Crystal & Symmetry & Theory & Remark & Result \\
\hline
K2Tl8Se5 & I422, tetragonal & r²SCAN+rVV10 & - & total magnetic moment per formula unit 0.00 μB \\
Cu13Ta6Nb6O36 & C2/m, monoclinic & r2SCAN & the magnetic order is undecided & net magnetic moment 1.00 μB/formula unit \\
TaBr3Cl & C2/m & HSE06 & - & net moment 0.00 μB/formula unit \\
Zr4Ga2S & C2/m, monoclinic & r2SCAN & - & total magnetic moment 0.00 μB/formula unit \\
Ta5W2 & I4/mmm, tetragonal & r2SCAN & - & net magnetic moment 0.00 μB/formula unit \\
CsHoCdTe3 & Cmcm, orthorhombic & r2SCAN & 4f moments left out & total spin moment 0.00 μB per formula unit \\
RbPrSe4 & C2, monoclinic & r²SCAN+rVV10 & 4f moments left out & net moment 0.00 μB per formula unit \\
NdHoSiO4Te & Pbcm & r2SCAN & 4f moments left out & magnetic moment 0.00 μB/formula unit \\